Compound  Space group  System  Method  Remark  Result
Ca4(CN2)N2  Pnma  holes  r2SCAN with spin–orbit coupling  -  highest power factor over relaxation time (300 K) 9.6 ×10¹⁰ W/(m K² s); highest power factor over relaxation time (600 K) 12 ×10¹⁰ W/(m K² s); highest power factor over relaxation time (900 K) 12 ×10¹⁰ W/(m K² s)
PtAsP  P213  holes  HSE06 with spin–orbit coupling  -  highest power factor over relaxation time (300 K) 25 ×10¹⁰ W/(m K² s); highest power factor over relaxation time (600 K) 70 ×10¹⁰ W/(m K² s); highest power factor over relaxation time (900 K) 110 ×10¹⁰ W/(m K² s)
Cs2LiAsO4  Cmc21  conduction electrons  r2SCAN with spin–orbit coupling  -  highest power factor over relaxation time (300 K) 2.8 ×10¹⁰ W/(m K² s); highest power factor over relaxation time (600 K) 7.6 ×10¹⁰ W/(m K² s); highest power factor over relaxation time (900 K) 14 ×10¹⁰ W/(m K² s)
PbTi2O6  C2/m  conduction electrons  r2SCAN with spin–orbit coupling  -  highest power factor over relaxation time (300 K) 7.2 ×10¹⁰ W/(m K² s); highest power factor over relaxation time (600 K) 20 ×10¹⁰ W/(m K² s); highest power factor over relaxation time (900 K) 34 ×10¹⁰ W/(m K² s)
Sb2TeSe2  R3m  holes  r2SCAN with spin–orbit coupling  The undoped crystal's own electrons and holes change the coefficient by 10 μV/K or more up to 10¹⁹ per cm³ at 600 K and up to 10²⁰ at 900 K, and the second set's often at heavier doping and lower temperature too. Those values hang on the gap, and on giving electrons and holes the same relaxation time. r2SCAN usually makes a gap too narrow. HSE06 gives these bands a gap of 0.32 eV  highest power factor over relaxation time (300 K) 25 ×10¹⁰ W/(m K² s); highest power factor over relaxation time (600 K) 57 ×10¹⁰ W/(m K² s); highest power factor over relaxation time (900 K) 90 ×10¹⁰ W/(m K² s)
InSbSe  Cm  holes  HSE06 with spin–orbit coupling  -  highest power factor over relaxation time (300 K) 7.1 ×10¹⁰ W/(m K² s); highest power factor over relaxation time (600 K) 17 ×10¹⁰ W/(m K² s); highest power factor over relaxation time (900 K) 28 ×10¹⁰ W/(m K² s)
Pd3V2S8  P-3m1  holes  HSE06 with spin–orbit coupling  -  highest power factor over relaxation time (300 K) 17 ×10¹⁰ W/(m K² s); highest power factor over relaxation time (600 K) 31 ×10¹⁰ W/(m K² s); highest power factor over relaxation time (900 K) 44 ×10¹⁰ W/(m K² s)
In2SnS  I-42d  conduction electrons  r2SCAN with spin–orbit coupling  The undoped crystal's own electrons and holes change the coefficient by 10 μV/K or more up to 10¹⁸ per cm³ at 300 K, up to 10¹⁸ at 600 K and up to 10¹⁹ at 900 K, and the second set's often at heavier doping and lower temperature too. Those values hang on the gap, and on giving electrons and holes the same relaxation time. r2SCAN can close a real gap. HSE06 gives these bands a gap of 0.25 eV  highest power factor over relaxation time (300 K) 0.45 ×10¹⁰ W/(m K² s); highest power factor over relaxation time (600 K) 1.7 ×10¹⁰ W/(m K² s); highest power factor over relaxation time (900 K) 3.6 ×10¹⁰ W/(m K² s)
NaLuS2  R-3m  holes  HSE06 with spin–orbit coupling  -  highest power factor over relaxation time (with a coefficient of at least 100 microvolt per K, 300 K) 7.3 ×10¹⁰ W/(m K² s)
BaSr3Bi4O12  P1  holes  HSE06 with spin–orbit coupling  -  highest power factor over relaxation time (300 K) 19 ×10¹⁰ W/(m K² s); highest power factor over relaxation time (600 K) 45 ×10¹⁰ W/(m K² s); highest power factor over relaxation time (900 K) 62 ×10¹⁰ W/(m K² s)
Al2Si2O7  C2/c  holes  r2SCAN with spin–orbit coupling  -  highest power factor over relaxation time (300 K) 9.8 ×10¹⁰ W/(m K² s); highest power factor over relaxation time (600 K) 16 ×10¹⁰ W/(m K² s); highest power factor over relaxation time (900 K) 17 ×10¹⁰ W/(m K² s)
K2AgSb  Cmcm  conduction electrons  HSE06 with spin–orbit coupling  -  highest power factor over relaxation time (300 K) 8.3 ×10¹⁰ W/(m K² s); highest power factor over relaxation time (600 K) 25 ×10¹⁰ W/(m K² s); highest power factor over relaxation time (900 K) 46 ×10¹⁰ W/(m K² s)
Mg3Cu2Zn2P4  P-3m1  holes  r2SCAN with spin–orbit coupling  The undoped crystal's own electrons and holes change the coefficient by 10 μV/K or more up to 10²⁰ per cm³ at 300 K, up to 10²⁰ at 600 K and up to 10²⁰ at 900 K, and the second set's often at heavier doping and lower temperature too. Those values, of which some even have their sign reversed, hang on the overlap, and on giving electrons and holes the same relaxation time. r2SCAN can close a real gap. HSE06 gives these bands a gap of 0.13 eV  highest power factor over relaxation time (300 K) 3.7 ×10¹⁰ W/(m K² s); highest power factor over relaxation time (600 K) 12 ×10¹⁰ W/(m K² s); highest power factor over relaxation time (900 K) 22 ×10¹⁰ W/(m K² s)
MgZn2As2  P-3m1  holes  HSE06 with spin–orbit coupling  -  highest power factor over relaxation time (300 K) 6.0 ×10¹⁰ W/(m K² s); highest power factor over relaxation time (600 K) 22 ×10¹⁰ W/(m K² s); highest power factor over relaxation time (900 K) 43 ×10¹⁰ W/(m K² s)
Sr6N2Te3  I4/mmm  electrons  HSE06 with spin–orbit coupling  -  highest power factor over relaxation time (300 K) 6.3 ×10¹⁰ W/(m K² s); highest power factor over relaxation time (600 K) 15 ×10¹⁰ W/(m K² s); highest power factor over relaxation time (900 K) 23 ×10¹⁰ W/(m K² s)
Cu2InGaTe4  I-4  holes  HSE06 with spin–orbit coupling  -  highest power factor over relaxation time (with a coefficient of at least 100 microvolt per K, 600 K) 15 ×10¹⁰ W/(m K² s); highest power factor over relaxation time (with a coefficient of at least 100 microvolt per K, 900 K) 32 ×10¹⁰ W/(m K² s)